{"compound": "Be2YNbSi2", "space_group": "P-3m1, #164", "method": "PET-OMat-S (machine-learned potential)", "cell volume (6 atoms) [Å³]": 89.85}
{"compound": "AlGa3P2As2", "space_group": "R3m, #160", "method": "PET-OMAD-S (machine-learned potential)", "volume of the unit cell (hexagonal axes, 24 atoms) [Å³]": 514.7}
{"compound": "NbWV2Ge2", "space_group": "P4mm", "method": "optB88-vdW", "cell volume V [Å³]": 91.35, "number of atoms in the cell": 6}
{"compound": "NiCo2Cu2Al", "space_group": "Imm2, #44", "method": "DFT-r2SCAN", "conventional cell volume (Z = 2) [Å³]": 138.7, "volume per atom [Å³]": 11.56}
{"compound": "BaRaPdO3", "space_group": "C2/c, #15", "method": "DFT-HSE06", "conventional cell volume [Å³]": 432.8, "number of formula units Z": 4}
{"compound": "Hf3ZrN4", "space_group": "C2/m, #12", "method": "PET-OMat-S (machine-learned potential)", "cell volume [Å³]": 188.4, "number of formula units Z": 2}
{"compound": "YbSb2O4Br", "space_group": "P4/mmm", "method": "DFT-r2SCAN", "volume of the unit cell [Å³]": 125.9, "number of formula units Z": 1, "volume per atom [Å³]": 15.73}
{"compound": "Ag16Cu8RhO4(PO4)7", "space_group": "P1, #1", "method": "DFT-r2SCAN", "cell volume (64 atoms) [Å³]": 818.6}
{"compound": "C18H10Cl2As2O4", "space_group": "P2_1/c, #14", "method": "rVV10", "unit cell volume [Å³]": 817.1, "number of atoms in the cell": 72}
{"compound": "LiBSnO4", "space_group": "I-4, #82", "method": "PBEsol+D3(BJ)", "unit cell volume [Å³]": 153.4, "number of formula units Z": 2, "volume per atom [Å³]": 10.95}
{"compound": "Sr7Mn4O13", "space_group": "P2_1/c, #14", "method": "DFT-r2SCAN", "unit cell volume (Z = 2) [Å³]": 670.1}
{"compound": "MnTcO3", "space_group": "R3, #146", "method": "r2SCAN+U", "cell volume V (hexagonal axes) [Å³]": 678.6, "number of atoms in the cell": 60}